HSE06 run on MnKFrF5 (Pmmm) finished: V/N = 20.5 Å³ per atom
HSE06+BSE run on MgTe (P42/mnm) finished: median of the energy distribution of optical transitions = 4.387 eV
r²SCAN run on Ni4Mo (I4/m), absolute temperature 300 K finished: third-order force as a percentage of the second-order force for classical thermal displacements = 15, percentage contribution of four-phonon processes to the scattering of heat-carrying phonons = 11, wave-like tunneling share of κL in percent = 1
r²SCAN run on Fe2MgLa2 (Cmmm) finished: heat of formation = 0.14 eV per atom
r²SCAN run on Pt4MgSr2Sb3 (P-4m2) finished: optical reflectivity R at 450 nm = 42 %, optical reflectivity R at 550 nm = 50 %, optical reflectivity R at 633 nm = 48 %, optical reflectivity R at 650 nm = 49 %
r²SCAN + SOC run on Ta2O5 (Pmmn), n-type conduction finished: Seebeck coefficient S at T = 300 K and doping concentration 1e+18 cm⁻³ = -520 μV/K, Seebeck coefficient S at T = 300 K and doping concentration 1e+19 cm⁻³ = -325 μV/K, Seebeck coefficient S at T = 300 K and doping concentration 1e+20 cm⁻³ = -153 μV/K, Seebeck coefficient S at T = 300 K and doping concentration 1e+21 cm⁻³ = -46 μV/K
r²SCAN+rVV10 run on OsGd4Br4 (C2/c) finished: heat of formation = -1.42 eV per atom
MS1 run on NaCN4H3O (Pmma), two-dimensional crystal, 1L finished: theoretical VBM–CBM gap = 5.23 eV
r²SCAN run on Zn11Pr3 (Immm) (remark: metallic, and in good metals electrons carry most of the heat) finished: electronic thermal conductivity κe at 300 K estimated using the Wiedemann-Franz law = 11 W/(m·K), ratio of bulk modulus to shear modulus = 2.06, longitudinal wave velocity = 4.17 km/s, shear-wave speed cs = 2.26 km/s, mean sound velocity vm = 2.52 km/s, characteristic Debye temperature Θ = 283 K, κph,min = 0.69 W/(m·K)
r²SCAN run on Ni17Co12 (I-43m) finished: magnetization M = 1.18 Bohr magnetons per atom
r²SCAN with HSE06 band edges run on AuYBaS3 (Cmcm), vacancy on the sulfur sublattice (V(S)), crystallographic site 8f, atomic coordinates (0, 0.37, 0.55) (remark: further charges may be stable; By its imaginary polar vibration the perfect crystal would distort at 0 K, and these numbers are for the undistorted form) finished: ZPL energy for electron capture by the +2 charge state = 1.74 eV, relaxation energy for electron capture in charge state +2 = 1.04 eV, mean energy of the phonons coupled to electron capture by a center of charge +2 = 14 meV, lower bound on the electron–phonon coupling strength (Huang–Rhys S) for electron capture at defect charge +2 = 73.4, classical barrier for nonradiative electron capture in the +2 charge state = 0.12 eV, luminescence peak if a centre of charge +2 captures an electron radiatively = 0.69 eV
r²SCAN+rVV10 run on Fd-3m Si (110) covered by R-3 NaBiO3 (0001) finished: work of separation W_sep = 4.64 J/m², shortest film–substrate distance = 1.57 Å, interface dipole (ID) = -1.54 eV
r²SCAN+rVV10 run on (C2H10N2)Br2 (C2/m) finished: electron density-of-states effective mass = 1.0 m_0, CB effective density of states at 300 K = 2.7e+19 cm^-3, spacing of the two lowest CBs = 0.39 eV, hole eff. mass = 5.6 m_0, DOS effective mass m*_DOS (holes) = 10 m_0, effective density of states in the valence band at 300 K = 8.4e+20 cm^-3
r²SCAN+rVV10 run on SnKRbSeS2 (P-1) finished: E above hull = 0.0 meV per atom, cohesive energy per atom = 3.44 eV per atom, density = 3.36 g/cc, formation energy E_f calculated with spin–orbit coupling (SOC) = -1.096 eV per atom
TM run on PbMg3SrN4 (Cm) finished: theoretical VBM–CBM gap = 0.50 eV
HSE06 run on ZnCuPtSr (R3m), ε_[1-100] = +0.8%, uniaxial finished: N(E) within ~0.2 eV of EF = 0.352 states/eV per atom, avg. Fermi velocity vF = 7.080 10⁵ m/s, E_strained − E_unstrained = 0.359 meV per atom, axial stress under uniaxial loading (tensile positive) = 0.678 GPa